Ag1 Co3 Ni2 (space group P4/mmm, no. 123)
functional: HSE
conventional cell volume: 75.87 Å³
number of formula units Z: 1

SbInO3 (space group R3c)
functional: HSE
conventional cell volume (hexagonal axes): 476.5 Å³
number of formula units Z: 6
volume per atom: 15.88 Å³

KClO3 (space group P213)
functional: GGA-PBE
conventional cell volume (Z = 4): 398.8 Å³

Pb7 Sn1 (space group Pmm2, no. 25)
functional: DFT-LDA
conventional cell volume: 293.0 Å³
number of formula units Z: 1

Cs1 O6 Sc1 Se2 (space group Pnma, no. 62)
functional: MS2
conventional cell volume (40 atoms): 705.6 Å³

LiBe2NbO4 (space group P63/mmc)
functional: r²SCAN
conventional cell volume: 133.6 Å³
number of atoms in the cell: 16

Be1 Ca7 (space group P-6m2, no. 187)
functional: GGA-PBEsol
conventional cell volume (Z = 1): 283.6 Å³
volume per atom: 35.45 Å³

B6 Cr2 Li1 (space group P6/mmm, no. 191)
functional: r²SCAN
conventional cell volume (9 atoms): 70.65 Å³

La4Ga3Ge (space group Pmm2)
functional: r²SCAN
conventional cell volume (Z = 1): 222.8 Å³

La3In2Ga (space group P-3m1)
functional: r²SCAN
conventional cell volume: 177.6 Å³
number of formula units Z: 1

Co1 Cu3 Pt2 (space group Cmcm, no. 63)
functional: EAM (force field)
conventional cell volume: 292.5 Å³
number of formula units Z: 4

SnGeSi2O8 (space group Cmm2)
functional: PET-MAD-S 1.6 (machine-learned potential)
conventional cell volume: 220.5 Å³
number of formula units Z: 2
volume per atom: 9.186 Å³

Ca1 Ge2 Mg5 O2 (space group Imm2, no. 44)
functional: GGA-PBEsol
conventional cell volume: 317.3 Å³
number of formula units Z: 2
volume per atom: 15.86 Å³

Ge2 Pb1 Sr2 (space group Cmmm, no. 65)
functional: r²SCAN
conventional cell volume (10 atoms): 290.3 Å³

Ca1 Fe1 La1 O6 Sn1 (space group Pc, no. 7)
functional: r2SCAN+U
conventional cell volume: 248.6 Å³
number of formula units Z: 2
volume per atom: 12.43 Å³

Cr2OsO6 (space group P42/mnm)
functional: r2SCAN+U
conventional cell volume (Z = 2): 182.7 Å³

B2 RuAl (space group Pm-3m)
functional: MACE-MPA-0 (machine-learned potential)
conventional cell volume: 27.25 Å³
number of atoms in the cell: 2
volume per atom: 13.63 Å³

AuCuHgSnS4 (space group I-4)
functional: OFR2
conventional cell volume (16 atoms): 359.1 Å³

Bi1 O6 Sb1 Sr2 (space group R-3, no. 148)
functional: HISS
conventional cell volume (hexagonal axes, 30 atoms): 435.4 Å³

Zr3MoIr2 (space group Cmmm)
functional: GGA-PBEsol
conventional cell volume: 209.5 Å³
number of atoms in the cell: 12

Ni2 Sn1 Zr1 (space group Fm-3m, no. 225)
functional: r²SCAN
conventional cell volume (Z = 4): 245.9 Å³
volume per atom: 15.37 Å³

C3 Ge1 Pb4 (space group P-4m2, no. 115)
functional: GGA-PBE
conventional cell volume (Z = 1): 180.4 Å³

Hf2Ta3NbW2Si4 (space group Pm)
functional: GGA-PBEsol
conventional cell volume: 191.2 Å³
number of formula units Z: 1

B2 Nb1 V1 (space group Amm2, no. 38)
functional: HSE
conventional cell volume (8 atoms): 80.86 Å³
volume per atom: 10.11 Å³